According to DFT-r2SCAN, trigonal Mg₂Rh₃Sn (space group P3̄m1) has an imaginary part of the interband dielectric function at 0.5 eV of 51, an imaginary part of the interband dielectric function at 0.75 eV of 25, an imaginary part of the interband dielectric function at 1 eV of 25, an imaginary part of the interband dielectric function at 1.25 eV of 26, an imaginary part of the interband dielectric function at 1.5 eV of 24 and an imaginary part of the interband dielectric function at 2 eV of 18.

According to DFT-r2SCAN, cubic YScPtAu (space group F4̄3m) has an imaginary part of the interband dielectric function at 3 eV of 4.4 and an imaginary part of the interband dielectric function at 5 eV of 13.